| Crystal | Symmetry | Case | Functional | Remark | Result | expt. |
|---|---|---|---|---|---|---|
| Fm-3m TbTe(100) on P3121 Te(10-10) | - | - | r2SCAN+rVV10 | this method failed a lab check: work of separation | W_sep 1.58 J m-2 | - |
| kesterite Cu2ZnSnS4 | - | C atom occupying a S lattice site, site fraction 1/16 | HSE06 | - | calculated widest band gap in the vicinity of the Fermi level 0.769 eV; calculated HOMO-LUMO energy gap ΔE_HL 0.447 eV; total spin moment m_s of the cell 0.000 Bohr magnetons; maximum atom-resolved spin moment 0.004 Bohr magnetons | - |
| SrNH | Pnma | Sr vacancy, in the growth that favours it most | r2SCAN with HSE06 band edges | - | E_form (E_F at midgap) 2.27 eV | - |
| CuNiP2O7 | C2 | - | HSE06 | - | calculated band gap 3.50 eV | - |
| Ba2CaC6O6N6 | R-3 | Si on N's site, in equilibrium with the phases into which the crystal would decompose | r2SCAN with HSE06 band edges | - | E_form (E_F at midgap) 8.86 eV | - |
| tetragonal LaZnBiO | P4/nmm, No. 129 | - | r²SCAN | - | bulk modulus B_0 61 GPa | - |
| monoclinic CsAg2CuS2 | C2/m, No. 12 | - | r2SCAN+rVV10 | - | effective mass of holes normal to the (100) plane 0.43 mₑ; m_h* (∥ b) 1.0 mₑ; hole mass parallel to the c-axis 1.6 mₑ | - |
| tetragonal Ba2Zn4In3Sn | P-4m2, No. 115 | Li atom occupying a Zn lattice site (site 2 of 3), site fraction 1/16 | PBEsol | - | density of electronic states g(E) within roughly 0.4 eV on either side of the Fermi level 0.430 states/eV per atom | - |
| Ti4WIn3 | P4/mmm | - | r²SCAN | - | bulk modulus B_0 112 GPa | - |
| orthorhombic Cd3SeS2 | Fdd2, No. 43 | F atom occupying a Se lattice site | HSE06 | - | (0/+1) defect level above the top of the valence band 1.87 eV; (0/+1) defect level below the bottom of the conduction band 0.02 eV | - |
| RbLuO2 | P63/mmc | - | MACE-MPA-0 (machine-learned potential) | - | lowest zone-center optical phonon frequency (negative if imaginary) 39.11 1/cm | - |
| tetragonal KLiMnSe2 | I-4m2, No. 119 | - | r²SCAN | - | minimum Li–Se interatomic distance 2.54 Å; minimum Mn–Se interatomic distance 2.54 Å; minimum K–Se interatomic distance 3.57 Å | - |
| CuAgHgSnS4 | I-4 | - | LDA | - | lowest zone-center optical phonon frequency (negative if imaginary) 34.26 1/cm | - |
| ScSbO4 | I41/a | - | HISS | - | electron effective mass 0.49 mₑ | - |
| orthorhombic Sr2Si5N8 | Pmn21, No. 31 | mobile holes (h⁺) | r2SCAN + spin-orbit coupling | - | Seebeck coefficient (1e+18 cm⁻³ doping, 600 K) 716 μV/K; Seebeck coefficient (1e+19 cm⁻³ doping, 600 K) 518 μV/K; Seebeck coefficient (1e+20 cm⁻³ doping, 600 K) 322 μV/K; Seebeck coefficient (1e+21 cm⁻³ doping, 600 K) 140 μV/K | - |
| PrBr3 | P63/m | - | HSE06 | 4f levels left out | calculated direct gap E_g^dir 4.50 eV | - |
| hexagonal La3Mg3Ir2Au | P-62m, No. 189 | - | r²SCAN | - | minimum Mg–Au interatomic distance 2.78 Å; minimum Mg–Ir interatomic distance 2.95 Å; minimum La–Ir interatomic distance 3.08 Å | - |
| Ca2In3Si2 | C2/m | - | r²SCAN | - | elastic stiffness C11 96.0 GPa; elastic stiffness C12 33.2 GPa; elastic stiffness C13 25.5 GPa; elastic stiffness C22 94.7 GPa; elastic stiffness C23 28.6 GPa; elastic stiffness C33 82.8 GPa | - |
| hexagonal Ti3O | P6322, No. 182 | - | r²SCAN | - | bulk modulus B_0 166 GPa | - |
| C10H10F6ClN2P | C2/m | +1.5% shear strain between [100] and [010] | DD-RSH-CAM | doubtful: the differences between the cells may be largely numerical noise or rounding | calculated smallest direct gap 7.641 eV | - |
| monoclinic La3AgAl | C2/m, No. 12 | - | r²SCAN | - | log-log slope of magnetic moment versus volume 5.75; bulk modulus −V(∂P/∂V) 38.5 GPa | - |
| orthorhombic Cu2Au2Ga | Cmc21, No. 36 | - | r²SCAN | - | imaginary part of the interband dielectric function at 0.5 eV 113; imaginary part of the interband dielectric function at 0.75 eV 68; imaginary part of the interband dielectric function at 1 eV 41; imaginary part of the interband dielectric function at 1.25 eV 29; imaginary part of the interband dielectric function at 1.5 eV 24; imaginary part of the interband dielectric function at 2 eV 17 | - |
| monoclinic Tl2MgNpSe4 | P2/m, No. 10 | - | r2SCAN+rVV10 | - | hull distance 19 meV/atom; cohesive energy per atom 3.93 eV/atom; density 7.46 g cm⁻³; E_form (SOC) -1.112 eV/atom | - |
| trigonal NiGeTeO6 | P-31c, No. 163 | - | HSE06 | - | calculated band gap 4.05 eV | - |
| La2Pt3Ge | Pmm2 | - | r²SCAN | - | La 5d PDOS at E_F (states/eV/La atom) 0.50; La 4f PDOS at E_F (states/eV/La atom) 0.077; Pt 5d PDOS at E_F (states/eV/Pt atom) 0.22; Ge 4s PDOS at E_F (states/eV/Ge atom) 0.031; Ge 4p PDOS at E_F (states/eV/Ge atom) 0.60 | - |
| Ti3AuN | P63/mmc | - | r²SCAN | - | average volume per atom 14.0 A^3/atom | - |
| Li2Pt(OH)6 | P-3 | - | r2SCAN+rVV10 | - | Li root mean square displacement (1D RMSD) at 0 K 0.089 Å; Pt root mean square displacement (1D RMSD) at 0 K 0.030 Å; O root mean square displacement (1D RMSD) at 0 K 0.061 Å; H root mean square displacement (1D RMSD) at 0 K 0.130 Å | - |
| triclinic TlPTeO5 | P-1, No. 2 | 300 K | r²SCAN | - | median group velocity of heat-carrying phonons along the direction of highest thermal conductivity 1.5 km/s; median phonon scattering time for heat-carrying modes in the direction of best heat conduction 1.1 ps | - |
| monoclinic MnAmI6 | C2/m, No. 12 | - | r2SCAN+U+rVV10 | - | mean Bader effective charge Q_B of Mn 1.19 e; mean Bader effective charge Q_B of Am 1.68 e; mean Bader effective charge Q_B of I -0.48 e | - |
| orthorhombic Ac3NpO7 | Cmcm, No. 63 | - | r²SCAN | - | minimum Np–O interatomic distance 2.12 Å; minimum Ac–O interatomic distance 2.43 Å | - |
| orthorhombic InSb | Cmcm, No. 63 | -1% (010) biaxial strain | r²SCAN | - | unit-cell edge length a 6.017 Å; lattice constant b 6.201 Å; lattice parameter c 18.23 Å; density 6.931 g cm⁻³; mean distance to the closest neighbouring atom 2.959 Å; shortest bond length from Sb to its first coordination sphere 2.854 Å | unstrained InSb (F-43m): density 5.76 g/cm³ (solid at its melting point) |
| monoclinic K2PbCu2Br6 | C2/m, No. 12 | - | r2SCAN+rVV10 | - | formation energy -1.08 eV/atom | - |